Simulation summary

According to r²SCAN, SrPt4Ge12 (space group Im-3) has an EFG Vzz (Sr) of 0.00 ×10²¹ V/m², an EFG Vzz (Ge) of 5.23 ×10²¹ V/m², an electric field gradient asymmetry η at the germanium nucleus of 0.08, a magnitude of the Ge quadrupole coupling constant of 24.8 MHz and a highest Ge NQR frequency of 4.13 MHz. According to r2SCAN+U, Ag2MnF6 (space group C2/m) has a V/N of 13 Å³ per atom. At the r2SCAN+D4 level, Cu2GaAlO4 (space group P-6m2) shows a softest optical mode frequency at q = 0 (negative if unstable) of 35.72 1/cm, a one-third of the trace of the high-frequency dielectric tensor of 5.374 and a mean long-wavelength refractive index of 2.318. According to HSE, Mg3P2 (space group P4_2/nmc) has a theoretical direct gap Eg^dir of 2.11 eV and a bandgap calculated with spin–orbit coupling (SOC) of 2.09 eV. Experiment gives Mg3P2 (Ia-3) a band gap of 1.6 eV (approximate value). At the r2SCAN+U level, fairfieldite (Ca2Mn(PO4)2·2H2O) shows a magnitude of the Mn quadrupole coupling constant of 20.5 MHz, a highest Mn NQR frequency of 5.46 MHz, an EFG Vzz (P) of -1.69 ×10²¹ V/m² and an electric field gradient asymmetry η at the phosphorus nucleus of 0.64. According to r²SCAN, In3Sn (space group C2/m) has a theoretical E_gap of 0.0 eV. In the lab, In3Sn (I4/mmm) shows a band gap of 0 eV (a metal, no gap). At the r²SCAN level, SrAg3S3 (space group R-3) shows a V/N of 23 Å³ per atom. At the r2SCAN+U level, BiNiIn2O6 (space group R3) (at a temperature of 300 K) (remark: metallic, and in good metals electrons carry most of the heat; the lattice part leaves out scattering by electrons, so may be too high) shows a phononic part of the thermal conductivity for heat flow along the crystallographic a axis of 4.2 W/(m·K), a lattice thermal conductivity along the b axis of 4.2 W/(m·K) and a lattice thermal conductivity along the c axis of 3.9 W/(m·K). At the r²SCAN level, Ca2Co2CP2 (space group C2/m) shows a Ca 3d contribution to N(EF) in states per eV per Ca atom of 0.18, a Co 3d contribution to N(EF) in states per eV per Co atom of 0.64, a C 2p contribution to N(EF) in states per eV per C atom of 0.21 and a P 3p contribution to N(EF) in states per eV per P atom of 0.30. According to r2SCAN+rVV10, Mo5Ge3(110) with a Pd(111) overlayer has a work per unit area to separate the interface into two free surfaces of 4.35 J m⁻², a minimum interfacial distance of 2.52 angstrom and a contact potential difference of 0.724 eV. At the r2SCAN+rVV10 level, 1T-VCl2 (space group P-3m1) shows a bulk modulus of 25 GPa. As measured, VCl2 (P-3m1) has a bulk modulus of 22.5 GPa. According to r2SCAN+U, AgNiInF6 (space group P-31c) has an average phonon frequency of the Ag atoms of 83 1/cm, an average phonon frequency of the Ni atoms of 231 1/cm, an average phonon frequency of the In atoms of 175 1/cm and an average phonon frequency of the F atoms of 289 1/cm. According to r²SCAN, Li2BaCd2Ge2 (space group R-3m) has a mean net atomic charge of Li from Bader analysis of 0.86 e, a mean net atomic charge of Ba from Bader analysis of 1.28 e, a mean net atomic charge of Cd from Bader analysis of -0.26 e and a mean net atomic charge of Ge from Bader analysis of -1.25 e. According to r²SCAN, Ba3MoN4 (space group Pbca) has a V/N of 22 Å³ per atom. At the HSE level, Hg2Zn4S5Se (space group R3m) ((0001) in-plane biaxial strain of +1%) shows a V/N of 23 Å³ per atom. At the r2SCAN + SOC level, positive charge carriers (holes) in natisite-type Li2TiSiO5 shows a Seebeck coefficient at room temperature and a carrier concentration of 1e+18 cm⁻³ of 560 μV/K, a Seebeck coefficient at room temperature and a carrier concentration of 1e+19 cm⁻³ of 363 μV/K, a Seebeck coefficient at room temperature and a carrier concentration of 1e+20 cm⁻³ of 176 μV/K and a Seebeck coefficient at room temperature and a carrier concentration of 1e+21 cm⁻³ of 54 μV/K. At the r2SCAN+rVV10 level, Ni(001) on Ta2O5(111) (B-type pentoxide structure) shows an interface spacing of 1.43 angstrom. According to r2SCAN shifted to the HSE06 gap + SOC, BaBiSe3 (space group P2_12_12_1) has a refractive index in the long-wavelength limit of 3.36, an ε_inf of 11.3, a refractive index at 589 nm of 3.37, a long-wavelength Δn of 0.579, a birefringence value (Δn) at λ = 589 nm of 0.182 and a direct optical absorption onset E_onset at 1 μm⁻¹ of 1.21 eV. According to r²SCAN, YAlS3 (space group Ama2) has a mass density of 2.66 g/cm3, an energy above the lowest-energy combination of other phases of 38 meV per atom and a cohesive energy of the solid of 5.12 eV/atom. At the r²SCAN level, SrTiF6 (space group R-3m) shows a direction-averaged hole mass mh (harmonic mean) of 2.825 m0. According to r²SCAN, ordered LaMg0.5Zn0.5 (space group P4/mmm) has a dip position in the reflection spectrum of 520 nm and a reflectance at the dip minimum of 58 %. At the r²SCAN level, YOsPO (space group P4/nmm) shows a Re(ε) at 633 nm of 14 and an ε2 at 633 nm of 10. According to r²SCAN, CdTeO4 (space group P2/c) has a theoretical Eg^dir (with SOC) of 1.66 eV. At the HSE level, Co on Al's site in amorphous Al2O3 (remark: this method missed its lab check; a learned potential made the glass) shows a std. dev. over sites, vertical level vs. VBM, +1 → 0 of 0.35 eV, a std. dev. over sites, vertical level vs. VBM, 0 → -1 of 0.27 eV, a std. dev. over sites, vertical level vs. VBM, -1 → 0 of 0.19 eV and a std. dev. over sites, vertical level vs. VBM, -2 → -1 of 0.30 eV. At the r2SCAN with HSE06 band edges level, SrCa4P8 (space group C2/m) shows a p-type pinning level above the valence band edge of -0.18 eV and an EC − EF at the n-type dopability limit of -0.14 eV. At the r²SCAN level, Sr3Ta2O8 (space group R-3m) (-2% strain applied along the [1-100] axis) shows a V/N of 16 Å³ per atom. At the PET-OMAD-S (machine-learned potential) level, GaAl4As5 (space group I-4m2) (-1% uniaxial strain along [110]) shows a V/N of 23 Å³ per atom. According to GGA-PBEsol, Sn_Bi in IrBiS (space group Pca2_1) (1/8 substitution) has a substitution energy of -0.2 eV. According to r²SCAN, a (10-10) slab of Ho2In (space group P6_3/mmc) has a surface energy of 1.1 J m⁻². According to r²SCAN, SrCa2Zn (space group P4mm) has an enthalpy of formation of -0.1 eV/atom. At the r2SCAN + SOC level, BaAg2GeSe2S2 (space group C2) (remark: The undoped crystal's own electrons and holes change the coefficient by 10 μV/K or more up to 10¹⁸ per cm³ at 900 K, and the second set's often at heavier doping and lower temperature too. Those values hang on the gap, and on giving electrons and holes the same relaxation time. r2SCAN usually makes a gap too narrow. HSE06 gives these bands a gap of 1.29 eV) shows a 600 K intrinsic carrier concentration of 1.6e+16 per cm³ and a 900 K intrinsic carrier concentration of 3.8e+17 per cm³. According to r2SCAN+U+rVV10, Fr2MnCl5 (space group I4mm) has an enthalpy of formation of -1.8 eV/atom.